Computed values

At the r2SCAN level, La3Ni4Al4 (I-43m) shows a shortest Ni–Al distance of 2.38 Å and a shortest La–Al distance of 3.09 Å.
At the r2SCAN level, cubic RhSb3 (Im-3) shows a shortest Rh–Sb distance of 2.63 Å.
According to r2SCAN, orthorhombic HfAt2O7 (Cmcm) has a shortest At–O distance of 1.96 Å and a shortest Hf–O distance of 2.01 Å.
According to r2SCAN, C14 Laves phase Li2Ca (P63/mmc) has a shortest Li–Li bond length of 3.09 Å and a shortest Li–Ca distance of 3.64 Å.
According to r2SCAN, Ti8Cu3Zn (P4/mmm) has a shortest Ti–Cu distance of 2.68 Å and a shortest Ti–Zn distance of 2.76 Å.
At the r2SCAN level, tetragonal Ga2NiMn (P4/mmm) shows a shortest Mn–Ga distance of 2.59 Å and a shortest Ni–Ga distance of 2.59 Å.
According to r2SCAN, monoclinic YKGe2O6 (C2/c) has a shortest Ge–O distance of 1.72 Å, a shortest Y–O distance of 2.18 Å and a shortest K–O distance of 2.74 Å.
At the r2SCAN level, orthorhombic GaCuY2Ge2 (Pmm2) shows a shortest Cu–Ge distance of 2.32 Å, a shortest Ga–Ge distance of 2.42 Å, a shortest Y–Ge distance of 3.05 Å and a shortest Y–Cu distance of 3.08 Å.